First-principles data

Within r2SCAN+rVV10, CsAgPaS3 in Cmcm, orthorhombic is found to have a volume of the unit cell of 664.1 Å³ and a number of formula units Z of 4.

Within PET-OMat-S+D3(BJ) (machine-learned potential), In4TeSeS2 in P3m1 is found to have a volume of the unit cell (16 atoms) of 464.1 Å³.

Within r2SCAN+rVV10, KSnSb in R-3m, rhombohedral is found to have a volume of the unit cell (hexagonal axes) of 649.8 Å³ and a number of atoms in the cell of 18.

Within rev-vdW-DF2, TiSn2S2Se4 in P3m1, trigonal is found to have a volume of the unit cell (Z = 1) of 213.6 Å³.

Within GGA-PBEsol, TaMoCo2 in Pmmm, orthorhombic is found to have a volume of the unit cell (4 atoms) of 52.24 Å³ and a volume per atom of 13.06 Å³.

CaMg2Pd2 in I4/mmm, tetragonal was studied in r²SCAN, where its volume of the unit cell equals 208.5 Å³ and its number of atoms in the cell equals 10.

Within PBE+U, Ag2CoMn3O8 in R3m, rhombohedral is found to have a volume of the unit cell (hexagonal axes) of 495.2 Å³ and a number of formula units Z of 3.

Within r2SCAN+D4, Al2Ti3S6Cl6 in P-31m, trigonal is found to have a volume of the unit cell of 358.9 Å³ and a number of atoms in the cell of 17.

Zn2HfTiN4 in Pc was studied in r²SCAN, where its volume of the unit cell equals 181.9 Å³, its number of formula units Z equals 2 and its volume per atom equals 11.37 Å³.

CuHg2AlTe4 in Pmn21 was studied in r2SCAN+rVV10, where its volume of the unit cell (16 atoms) equals 490.2 Å³.

Within PET-OMAD-S (machine-learned potential), Y3Lu3WO12 in R3, rhombohedral is found to have a volume of the unit cell (hexagonal axes) of 747.6 Å³ and a number of atoms in the cell of 57.

Ho2Co2Al in Immm, orthorhombic was studied in r²SCAN, where its volume of the unit cell (Z = 2) equals 182.6 Å³.

Within GGA-PBEsol, GaFeO3 in R-3, rhombohedral is found to have a volume of the unit cell (hexagonal axes) of 296.7 Å³ and a number of atoms in the cell of 30.

Pt2Ga in Fm-3m, cubic was studied in r²SCAN, where its volume of the unit cell (Z = 4) equals 196.8 Å³.

PbZn(OH)6 in R-3, rhombohedral was studied in r2SCAN+rVV10, where its volume of the unit cell (hexagonal axes, Z = 12) equals 1458 Å³.

Ta2Ge3 in C2/m, monoclinic was studied in r²SCAN, where its volume of the unit cell equals 164.8 Å³ and its number of formula units Z equals 2.